Simulation summary

When NiSn [P6/mmm] is calculated with r²SCAN (remark: metallic, and in good metals electrons carry most of the heat), the Pugh's ductility index (B/G) is 2.44, the longitudinal acoustic velocity is 4.73 km s⁻¹, the S-wave velocity V_S is 2.43 km s⁻¹, the average acoustic velocity is 2.72 km s⁻¹, the T_Debye is 315 K and the κ_L,min is 0.81 W m⁻¹ K⁻¹.